DFT results

With r²SCAN, we obtain for In$_{3}$As$_{2}$Sb (space group Pm, #6) a unit cell volume of 368.1 Å³ and a number of atoms in the cell of 12.

With r²SCAN, we obtain for SrLaAlO4 (space group P212121) a unit cell volume (28 atoms) of 401.5 Å³.

With PET-OMat-S (machine-learned potential), we obtain for CdHgZn$_{2}$Te$_{4}$ (space group Cm, #8) a volume of the conventional unit cell of 527.4 Å³ and a number of formula units Z of 2.

Calculations on TiNbO$_{4}$ (space group P-4m2, #115) with GGA-PBEsol yield a unit cell volume (Z = 1) of 60.31 Å³ and a volume per atom of 10.05 Å³.

Calculations on α-SnS (space group Pnma, #62) with LDA yield a conventional cell volume of 181.1 Å³ and a number of atoms in the cell of 8.

Calculations on Zr6SnSi (space group Pm-3) with GGA-PBEsol yield a unit cell volume of 163.9 Å³ and a number of atoms in the cell of 8.

With GGA-PBEsol, we obtain for AgSbSe (space group Pmn2$_{1}$, #31) a unit-cell volume (Z = 2) of 145.5 Å³.

Calculations on Zn$_{2}$SiO$_{4}$ (space group Imma, #74) with GGA-PBEsol yield a volume of the unit cell of 273.5 Å³ and a number of formula units Z of 4.

Calculations on Ba$_{3}$SrGe$_{2}$O$_{8}$ (space group Amm2, #38) with GGA-PBEsol yield a unit-cell volume (28 atoms) of 398.1 Å³ and a volume per atom of 14.22 Å³.

With GGA-PBEsol, we obtain for VWN (space group Imma, #74) a cell volume V of 133.0 Å³ and a number of formula units Z of 4.

Calculations on CaSn(BO3)2 (space group R-3) with GGA-PBEsol yield a cell volume (hexagonal axes) of 329.7 Å³ and a number of formula units Z of 3.

Calculations on Ta$_{2}$Al$_{3}$Sn (space group Fmmm, #69) with optB88-vdW yield a unit-cell volume of 533.2 Å³ and a number of atoms in the cell of 24.